First-principles data

NbFeI₆ [P1] by r2SCAN+U+rVV10 (remark: the magnetic order is undecided) -> largest atom-resolved magnetic moment 3.59 Bohr magnetons, magnetic polarization J 0.00 T, energy of the lowest non-ferromagnetic order relative to the ferromagnetic state -1 meV per magnetic atom
RbCr2AsTe2 [P-6m2] by r2SCAN+rVV10 -> largest atom-resolved magnetic moment 3.06 Bohr magnetons, magnetic polarization J 0.00 T, energy of the lowest non-ferromagnetic order relative to the ferromagnetic state -90.6 meV per magnetic atom
MnO₂H [P1] by r2SCAN+U+rVV10 (remark: the magnetic order is undecided) -> largest atom-resolved magnetic moment 3.45 Bohr magnetons, magnetic polarization J 1.26 T, energy of the lowest non-ferromagnetic order relative to the ferromagnetic state 0.3 meV per magnetic atom
VMgO₂ [C2/m] by PBE+D3 -> largest atom-resolved magnetic moment 1.84 Bohr magnetons, magnetic polarization J 0.00 T, energy of the lowest non-ferromagnetic order relative to the ferromagnetic state -257 meV per magnetic atom
Mn3RhPd2As3 [Amm2] by r²SCAN -> largest atom-resolved magnetic moment 4.13 Bohr magnetons, magnetic polarization J 0.99 T, unsigned degree of spin polarisation at EF 10 %, energy of the lowest non-ferromagnetic order relative to the ferromagnetic state 7.4 meV per magnetic atom
EuCl₂ [Pnma] by r2SCAN+rVV10 -> largest atom-resolved magnetic moment 6.87 Bohr magnetons, magnetic polarization J 1.11 T, energy of the lowest non-ferromagnetic order relative to the ferromagnetic state 2 meV per magnetic atom
BePtIr₂ [P4mm] by r²SCAN (remark: the magnetic order is undecided) -> largest atom-resolved magnetic moment 0.39 Bohr magnetons, magnetic polarization J 0.00 T, unsigned degree of spin polarisation at EF 0.0 %, energy of the lowest non-ferromagnetic order relative to the ferromagnetic state -1 meV per magnetic atom
TaAuNaTe₃ [P2₁/m] by r²SCAN -> largest atom-resolved magnetic moment 0.45 Bohr magnetons, magnetic polarization J 0.00 T, unsigned degree of spin polarisation at EF 0.0 %, energy of the lowest non-ferromagnetic order relative to the ferromagnetic state -14 meV per magnetic atom